Q: What does r²SCAN+rVV10 give for SmInS₃ (space group R3c) (elements: metals)?
A: The energy of the cheapest swap of two unlike atoms is 0.14 eV.

Task: estimate the r²SCAN result for BaNiIO6 (space group P312).
Answer: field gradient Vzz (Ba) -16.6 ×10²¹ V/m², field gradient's asymmetry (Ba) 0.06, quadrupole coupling size (Ba) 94.7 MHz, highest NQR line (Ba) 47.4 MHz, field gradient Vzz (Ni) 9.40 ×10²¹ V/m² and field gradient's asymmetry (Ni) 0.26

Q: What does r²SCAN+rVV10 give for Ca₅Au₂Sb₅ (space group C2/m)?
A: The computed band gap is 0.00 eV.

Q: What does r²SCAN+rVV10 with HSE06 band edges give for CaSe(100) on ZnAl₂O₄(100)?
A: The valence offset (film less substrate) is 2.69 eV and the conduction offset (film less substrate) is -0.51 eV.

Q: What does r²SCAN give for Ca₂AuB (space group R3m) (in the Ca₂IrB lattice) (remark: doubtful)?
A: The mean Fermi velocity is 4.210 10⁵ m/s.

Task: estimate the PBEsol on HSE06 bands result for valence-band holes in alpha-rhombohedral boron (remark: Along at least one direction, the mobility isn't converged; The power factor isn't converged with the carriers' mesh of wavevectors).
Answer: drift mobility at 300 K 7000 cm²/(V s), weighted mobility at 300 K 1900 cm²/(V s), diffusion coefficient at 300 K 180 cm²/s, momentum relaxation time at 300 K 1100 fs, conductivity mass at 300 K 0.28 m_e and density of states mass of all valleys at 300 K 0.43 m_e

Task: estimate the r²SCAN with HSE06 band edges result for V_{O} in CaBi₄O₉ (space group P2/c) (2f site at (0.5, 0.43, 0.25)) (remark: further charges may be stable; From another starting structure this defect rearranged the whole cell, so a lower form exists, its energies are upper limits, and its levels may be wrong).
Answer: emission width at 300 K (hole capture at charge -1) 0.52 eV

Task: estimate the r²SCAN result for K4Nb3O10 (space group I4/mmm) (remark: the magnetic order is undecided).
Answer: largest atomic moment 0.22 μB, magnetisation 0.05 T, size of the spin polarisation at Fermi level 86 % and lead of parallel spins over the best other order 0.0 meV per magnetic atom

Q: What does r²SCAN give for Y₂Mo₃Ge₄ (space group Pnma)?
A: The field gradient Vzz (Y) is 2.51 ×10²¹ V/m² and the field gradient's asymmetry (Y) is 0.58.

Q: What does r²SCAN + spin-orbit coupling give for Ta₆CrFe₅ (space group Cmmm)?
A: The magnetic anisotropy constant is 1.15 MJ/m³, the magnetic anisotropy energy is 0.25 meV per magnetic atom, the magnetic anisotropy field is 10 T, the magnetic hardness parameter is 4.30, the bound on the energy product is 16 kJ/m³ and the spin magnetisation is 0.28 T.

Task: estimate the HISS+SOC result for AuIn2 (space group Fm-3m) (+3% biaxial strain in the (110) plane).
Answer: density of states within about 0.2 eV of the Fermi level 0.295 states/eV per atom, mean Fermi velocity 12.79 10⁵ m/s, energy relative to the unstrained cell 9.195 meV/atom and mean in-plane stress, positive in tension 2.487 GPa

Q: What does HSE06 + spin-orbit coupling give for tungsten sulfoselenide (space group P-6m2)?
A: The undoped conductivity over relaxation time (600 K) is 0.00059 ×10¹⁸ per Ω m s and the undoped conductivity over relaxation time (900 K) is 0.022 ×10¹⁸ per Ω m s.

Task: estimate the r²SCAN result for Rb₃BaPu₂O₉ (space group Cm).
Answer: nearest neighbours (Pu–O) 1.91 Å, nearest neighbours (Ba–O) 2.51 Å and nearest neighbours (Rb–O) 3.01 Å

Q: What does r²SCAN give for MoPd₁₂Sn₃ (space group P4/mmm)?
A: The mean Bader basin volume (Mo) is 13.8 Å³, the mean Bader basin volume (Pd) is 16.0 Å³ and the mean Bader basin volume (Sn) is 15.6 Å³.

Task: estimate the r²SCAN result for CuAu₄Al (space group Cmmm).
Answer: nearest neighbours (Au–Al) 2.58 Å and nearest neighbours (Cu–Au) 2.71 Å

Task: estimate the r²SCAN result for Ca₂Ir₂Ga (space group C2/c).
Answer: volume 20.8 Å³ per atom